HSE06 run on ReAg3Li2O6 (C2/m) finished: cell volume = 296.9 Å³, number of formula units Z = 2, volume per atom = 12.37 Å³
r2SCAN run on AlReV2 (P42/mmc) finished: cell volume = 110.0 Å³, number of atoms in the cell = 8